* HfTiAg2 (P4mm), (110) surface, 9.4 Å film: r²SCAN+SOC work function 4.32 eV
* La2NiGa10 (I4/mmm), (001) surface, ending in La over Ga: r²SCAN work function 2.55 eV
* Zn$_{2}$CuBa (R$\bar{3}$m), (11$\bar{2}$0) face, thickness t = 8.5 Å: r²SCAN work function 2.78 eV
* CuNi$_{2}$Ca$_{2}$ (Cmce), (131) face, without spin polarization: r²SCAN+rVV10 work function 3.25 eV
* A15 triniobium aluminide (Pm$\bar{3}$n), (111) face, outermost layer half a plane of Al, subsurface 3 Nb: r²SCAN work function 3.85 eV
* Mg$_{4}$ScY$_{5}$ (P4/mmm), (100) face, outermost layer Sc$_{0.5}$Mg$_{1.5}$ (out of ScMg$_{4}$), subsurface 5 Y: r²SCAN work function 3.21 eV
* Ta$_{2}$Zr$_{2}$C$_{3}$ (R$\bar{3}$m), (10$\bar{1}$7) face: r²SCAN work function 3.98 eV
* CrFe2As6 (P2/m), (013) surface: r²SCAN work function 4.96 eV
* YNiCu (Pmma), (100) surface, 10.0 Å film: r²SCAN work function 3.62 eV
* Au$_{2}$MgCa, (10-10) film, slab thickness of about 9 Å, surface indexed in the ordered cell: HSE06 work function 3.17 eV
* ThSiSe (I4/mmm), (103) face, outermost layer Si, subsurface Se: r²SCAN work function 4.28 eV
* Ga$_{3}$SrBa (Cmcm), (131) face, outermost layer Ga, subsurface Ga and Ba: r²SCAN work function 2.81 eV
* In$_{4}$SrLi (Immm), (103) face: r²SCAN work function 3.71 eV
* TaSiAs (P4/nmm), (001) face: r²SCAN work function 5.21 eV
* Ti$_{4}$MgN$_{5}$ (I4/m), (001) face: r²SCAN work function 2.68 eV
* In$_{4}$IrSr (Pmma), (101) face, outermost layer Sr, subsurface In: r²SCAN work function 3.21 eV
* FeMnCuS$_{4}$ (P4$_{1}$22), (100) face, outermost layer 2 S, subsurface 2 Mn: r²SCAN work function 5.07 eV
* NbTi$_{2}$N$_{4}$ (Cmmm), (110) face: PBEsol work function 1.92 eV
* SnZnSbAs (R3m), (01$\bar{1}$2) face, outermost layer Zn, subsurface Sn: r²SCAN+rVV10 work function 4.84 eV
* ZnMgY (P$\bar{6}$2m), (11$\bar{2}$0) face, outermost layer half a plane of Mg, subsurface 2 Y: r²SCAN work function 2.98 eV
* Nb3Ru4Al (P4/mmm), (110) surface, 10.8 Å film: r²SCAN work function 4.39 eV
* Cu3Au-type PtNi$_{3}$, (110) face: r²SCAN work function 4.58 eV
* Al$_{4}$Co$_{2}$Ir (R$\bar{3}$m), (0001) face, thickness t = 12.9 Å: TM work function 4.55 eV
* PdPbSe (P2$_{1}$3), (210) face: r²SCAN work function 4.68 eV
* CoTeS, sheet: HSE06 (remark: doubtful) work function 4.71 eV
* CoMn$_{5}$ (Cmmm), (001) face, outermost layer Mn$_{2}$Co, subsurface 3 Mn: r²SCAN work function 4.49 eV
* CrV$_{3}$ (P4/mmm), (110) face, thickness t = 8.2 Å: r²SCAN work function 4.82 eV
* AlInSb$_{2}$ (Cm), (010) face, thickness t = 8.4 Å: r²SCAN+D3(BJ) work function 4.40 eV
* Zn$_{3}$AuSr (I4mm), (001) face, outermost layer Sr, subsurface Au: r²SCAN work function 2.31 eV
* Al$_{20}$V$_{2}$Gd (Fd$\bar{3}$m), (111) face, outermost layer 3 Al, subsurface 3 Al and 6 Al: r²SCAN work function 4.47 eV
* Hf$_{4}$MgN$_{5}$ (C2/m), (31$\bar{2}$) face: r²SCAN work function 1.94 eV
* MgPd2Sb (Fm-3m), (110) surface, 6.8 Å film: WC work function 4.49 eV